Simulation summary

- Ta3As (I-4): r2SCAN unit cell volume 547.8 Å³, number of formula units Z 8
- MoTcFeB2 (Cmmm, orthorhombic): r2SCAN conventional cell volume (20 atoms) 206.2 Å³, volume per atom 10.31 Å³
- Ta3Ag2 (Fmmm, orthorhombic): EAM (force field) (remark: doubtful: it relaxed to a cell whose proportions differ from the given one's by over 8%) unit-cell volume 365.8 Å³, number of atoms in the cell 20, volume per atom 18.29 Å³
- Tl2Sc2HfTe6 (C2/m): r2SCAN+rVV10 unit-cell volume 722.9 Å³, number of formula units Z 2